Calculated properties

According to optB86b-vdW, Bi2ICl [Cm] has a unit cell volume of 579.8 Å³ and a number of atoms in the cell of 16. According to PBEsol, B1 thorium monocarbide has a unit cell volume (8 atoms) of 148.8 Å³ and a volume per atom of 18.60 Å³. According to PBEsol, Co2 Cu1 Ru3 [Amm2, #38] has a unit cell volume of 145.5 Å³ and a number of atoms in the cell of 12. According to r2SCAN+rVV10, Cu16 Mg8 Mo1 Sn7 Te32 [I-42m, #121] has a unit cell volume (Z = 2) of 3757 Å³. According to vdW-DF-cx, Cl1 Nd1 Ru1 [P-3m1, #164] has a unit cell volume of 154.4 Å³ and a number of formula units Z of 2. According to r2SCAN+D3(BJ)-ATM, IGZO [R3m, #160] has a unit cell volume (hexagonal axes, 21 atoms) of 243.2 Å³. According to r2SCAN, Br1 Cl2 Cs3 [Cmcm, #63] has a unit cell volume of 1074 Å³ and a number of atoms in the cell of 24. At the rev-vdW-DF2 level, manganese(II) iodide [P-3m1, #164] (remark: not the ground state) shows a unit cell volume (Z = 1) of 98.66 Å³. According to PBE+D3(BJ), Ge2 Hf1 O8 Ti1 [Pmm2, #25] has a unit cell volume of 134.2 Å³ and a number of formula units Z of 1. At the r2SCAN level, Li1 O6 Sc1 Ti2 [R3, #146] shows a unit cell volume (hexagonal axes, 30 atoms) of 316.2 Å³ and a volume per atom of 10.54 Å³. At the optB88-vdW level, Li4YSc3Te8 [C2/m] shows a unit cell volume (32 atoms) of 849.7 Å³. According to r2SCAN+rVV10, Ag1 Pt1 Se2 [P-3, #147] has a unit cell volume (80 atoms) of 1607 Å³.